Computed values

* HgMgTe₂ (I4̄2d), antisite tellurium on the mercury sublattice, in the growth that favours it most: r²SCAN+rVV10 with HSE06 band edges (remark: further charges may be stable) formation energy with Fermi level at valence band top (charge +2) 0.71 eV, formation energy with Fermi level at valence band top (charge +1) 1.00 eV, formation energy with Fermi level at valence band top (charge 0) 1.53 eV, formation energy with Fermi level at valence band top (charge -1) 2.86 eV, formation energy with Fermi level at valence band top (charge -2) 4.00 eV
* GaInN₂ (I4̄2d), magnesium incorporated on the indium sublattice, in equilibrium with the phases into which the crystal would decompose: r²SCAN with HSE06 band edges formation energy with Fermi level at valence band top (charge 0) 1.78 eV, formation energy with Fermi level at valence band top (charge -1) 1.83 eV
* AlYF₆ (Fm3̄m), zirconium incorporated on the yttrium sublattice, in the growth that favours it most: r²SCAN with HSE06 band edges formation energy with Fermi level at valence band top (charge +1) -6.46 eV, formation energy with Fermi level at valence band top (charge 0) 0.78 eV, formation energy with Fermi level at valence band top (charge -1) 10.03 eV
* Ga₂TeS₂ (I4₁md), gallium vacancy, in the growth that favours it most: r²SCAN+rVV10 with HSE06 band edges formation energy with Fermi level at valence band top (charge +1) 1.80 eV, formation energy with Fermi level at valence band top (charge 0) 2.98 eV, formation energy with Fermi level at valence band top (charge -1) 3.09 eV, formation energy with Fermi level at valence band top (charge -2) 5.07 eV, formation energy with Fermi level at valence band top (charge -3) 7.23 eV
* rutile SnO₂ (P4₂/mnm), silver incorporated on the tin sublattice, in the growth that favours it most: r²SCAN with HSE06 band edges formation energy with Fermi level at valence band top (charge -1) 5.53 eV, formation energy with Fermi level at valence band top (charge -2) 8.72 eV
* zinc-blende GeSi, beryllium incorporated on the germanium sublattice, in the growth that favours it most: r²SCAN with HSE06 band edges (remark: further charges may be stable) formation energy with Fermi level at valence band top (charge 0) 2.31 eV, formation energy with Fermi level at valence band top (charge -1) 2.34 eV, formation energy with Fermi level at valence band top (charge -2) 2.47 eV
* Ti₃O₃N₂ (Cmcm), antisite nitrogen on the oxygen sublattice, site 4c at 0 0.75 0.25, in equilibrium with the phases into which the crystal would decompose: r²SCAN with HSE06 band edges formation energy with Fermi level at valence band top (charge +2) 1.51 eV, formation energy with Fermi level at valence band top (charge -1) 1.95 eV
* TiCuPSe₅ (P1̄), selenium self-interstitial, in the growth that favours it most: r²SCAN+rVV10 with HSE06 band edges formation energy with Fermi level at valence band top (charge +2) 0.72 eV, formation energy with Fermi level at valence band top (charge +1) 0.98 eV, formation energy with Fermi level at valence band top (charge 0) 1.35 eV
* AlV3O9 (C2/c), Al vacancy, in the growth that favours it most: r²SCAN with HSE06 band edges formation energy with Fermi level at valence band top (charge +3) 1.59 eV, formation energy with Fermi level at valence band top (charge +2) 2.08 eV, formation energy with Fermi level at valence band top (charge 0) 4.49 eV, formation energy with Fermi level at valence band top (charge -3) 11.50 eV
* TiAs2O7 (C2/c), F on O's site, site 8f at 0.11 0.18 0.13, in the growth that favours it most: r²SCAN with HSE06 band edges formation energy with Fermi level at valence band top (charge +1) -2.05 eV, formation energy with Fermi level at valence band top (charge -1) 4.57 eV
* tilasite (CaMgAsO₄F), interstitial hydrogen, in the growth that favours it most: r²SCAN with HSE06 band edges formation energy with Fermi level at valence band top (charge +1) -2.33 eV, formation energy with Fermi level at valence band top (charge 0) 2.54 eV, formation energy with Fermi level at valence band top (charge -1) 6.41 eV
* BaBi2B4O10 (P21/c), Ba vacancy, in the growth that favours it most: r²SCAN with HSE06 band edges (remark: further charges may be stable) formation energy with Fermi level at valence band top (charge +4) 2.52 eV, formation energy with Fermi level at valence band top (charge +2) 2.86 eV, formation energy with Fermi level at valence band top (charge +1) 3.75 eV, formation energy with Fermi level at valence band top (charge 0) 4.42 eV, formation energy with Fermi level at valence band top (charge -1) 4.49 eV, formation energy with Fermi level at valence band top (charge -2) 5.79 eV
* Rh₃Pa₃Sb₄ (I4̄3d), germanium incorporated on the antimony sublattice, in the growth that favours it most: r²SCAN with HSE06 band edges formation energy with Fermi level at valence band top (charge 0) 0.65 eV, formation energy with Fermi level at valence band top (charge -1) 0.66 eV
* SnIn₂ZnP₄ (I4̄2m), antisite indium on the zinc sublattice, in the growth that favours it most: r²SCAN with HSE06 band edges formation energy with Fermi level at valence band top (charge +1) -0.77 eV, formation energy with Fermi level at valence band top (charge 0) 0.68 eV
* ZnYAsO (P4/nmm), antisite arsenic on the oxygen sublattice, in the growth that favours it most: r²SCAN with HSE06 band edges formation energy with Fermi level at valence band top (charge +3) 3.77 eV, formation energy with Fermi level at valence band top (charge +2) 3.60 eV, formation energy with Fermi level at valence band top (charge +1) 3.55 eV, formation energy with Fermi level at valence band top (charge 0) 4.38 eV, formation energy with Fermi level at valence band top (charge -1) 5.51 eV
* CsNa8B21O36 (I-4), O vacancy, site 8g at 0.1 0.79 0.96, in the growth that favours it most: r²SCAN with HSE06 band edges (remark: further charges may be stable) formation energy with Fermi level at valence band top (charge +2) -6.00 eV, formation energy with Fermi level at valence band top (charge +1) -1.66 eV, formation energy with Fermi level at valence band top (charge 0) 1.68 eV
* anatase TiO₂, interstitial copper, in the growth that favours it most: r²SCAN with HSE06 band edges (remark: further charges may be stable) formation energy with Fermi level at valence band top (charge +3) -5.71 eV, formation energy with Fermi level at valence band top (charge +2) -4.22 eV, formation energy with Fermi level at valence band top (charge +1) -1.49 eV
* Hg₂MgSe₃ (Imm2), lithium incorporated on the mercury sublattice, in the growth that favours it most: r²SCAN+rVV10 with HSE06 band edges formation energy with Fermi level at valence band top (charge +1) 1.15 eV, formation energy with Fermi level at valence band top (charge 0) 0.86 eV, formation energy with Fermi level at valence band top (charge -1) 0.89 eV
* RuTaAs (F4̄3m), arsenic vacancy, in the growth that favours it most: r²SCAN with HSE06 band edges formation energy with Fermi level at valence band top (charge +1) 3.75 eV, formation energy with Fermi level at valence band top (charge 0) 4.49 eV, formation energy with Fermi level at valence band top (charge -1) 5.33 eV, formation energy with Fermi level at valence band top (charge -2) 6.38 eV, formation energy with Fermi level at valence band top (charge -3) 7.53 eV
* wurtzite ZnO, magnesium incorporated on the zinc sublattice, in the growth that favours it most: r²SCAN with HSE06 band edges formation energy with Fermi level at valence band top (charge 0) 0.10 eV
* Cd₃Mg₂Se₅ (I4̄m2), aluminum incorporated on the magnesium sublattice, in the growth that favours it most: r²SCAN+rVV10 with HSE06 band edges formation energy with Fermi level at valence band top (charge +1) -1.67 eV, formation energy with Fermi level at valence band top (charge 0) 0.55 eV
* VZn₂BiO₆ (P1̄), chromium incorporated on the zinc sublattice, site 2i at 0.28 0.39 0.67, in the growth that favours it most: r²SCAN with HSE06 band edges formation energy with Fermi level at valence band top (charge +4) -4.27 eV, formation energy with Fermi level at valence band top (charge +3) -3.90 eV, formation energy with Fermi level at valence band top (charge +2) -2.91 eV, formation energy with Fermi level at valence band top (charge +1) -0.79 eV, formation energy with Fermi level at valence band top (charge 0) 1.96 eV, formation energy with Fermi level at valence band top (charge -1) 5.35 eV
* TaSrF₇ (P2₁/m), fluorine vacancy, site 2e at 0.65 0.25 0.05, in the growth that favours it most: r²SCAN with HSE06 band edges (remark: further charges may be stable) formation energy with Fermi level at valence band top (charge +1) -5.19 eV, formation energy with Fermi level at valence band top (charge 0) 1.24 eV
* CuAgGeSe₃ (Cc), antisite silver on the copper sublattice, in the growth that favours it most: r²SCAN with HSE06 band edges formation energy with Fermi level at valence band top (charge 0) 0.13 eV
* CsTeSe₃ (P2₁/c), oxygen incorporated on the selenium sublattice, site 4e at 0.12 0.6 0.47, in the growth that favours it most: r²SCAN+rVV10 with HSE06 band edges (remark: further charges may be stable) formation energy with Fermi level at valence band top (charge +2) 2.10 eV, formation energy with Fermi level at valence band top (charge +1) 1.99 eV, formation energy with Fermi level at valence band top (charge 0) 1.13 eV, formation energy with Fermi level at valence band top (charge -2) 2.60 eV
* Ba₂GeO₄ (P2₁/c), interstitial hydrogen, in the growth that favours it most: r²SCAN with HSE06 band edges formation energy with Fermi level at valence band top (charge +1) -2.23 eV, formation energy with Fermi level at valence band top (charge -1) 5.84 eV
* orthorhombic Zr₂WO₁₂P₂, chlorine incorporated on the oxygen sublattice, site 8d at 0.15 0.04 0.93, in the growth that favours it most: r²SCAN with HSE06 band edges formation energy with Fermi level at valence band top (charge +1) -1.43 eV, formation energy with Fermi level at valence band top (charge 0) 2.33 eV, formation energy with Fermi level at valence band top (charge -1) 6.64 eV
* BaCu2SnS4 (P3121), Mg on Cu's site, in the growth that favours it most: r²SCAN with HSE06 band edges formation energy with Fermi level at valence band top (charge +1) -0.17 eV
* Cu3TaTe4 (P-43m), N on Te's site, in the growth that favours it most: r²SCAN+rVV10 with HSE06 band edges formation energy with Fermi level at valence band top (charge 0) 2.75 eV, formation energy with Fermi level at valence band top (charge -1) 2.94 eV
* AgPS (Pnma), phosphorus vacancy, in the growth that favours it most: r²SCAN with HSE06 band edges formation energy with Fermi level at valence band top (charge +1) 0.71 eV, formation energy with Fermi level at valence band top (charge 0) 1.19 eV, formation energy with Fermi level at valence band top (charge -1) 1.91 eV
* HfScCuS₄ (Imma), scandium vacancy, in the growth that favours it most: r²SCAN with HSE06 band edges (remark: further charges may be stable) formation energy with Fermi level at valence band top (charge +1) 2.63 eV, formation energy with Fermi level at valence band top (charge -1) 3.33 eV, formation energy with Fermi level at valence band top (charge -3) 3.65 eV
* Ti₂ZrPb₃O₉ (Pmm2), zirconium vacancy, in the growth that favours it most: r²SCAN with HSE06 band edges (remark: further charges may be stable) formation energy with Fermi level at valence band top (charge 0) 4.72 eV, formation energy with Fermi level at valence band top (charge -1) 5.49 eV, formation energy with Fermi level at valence band top (charge -2) 5.87 eV, formation energy with Fermi level at valence band top (charge -4) 7.08 eV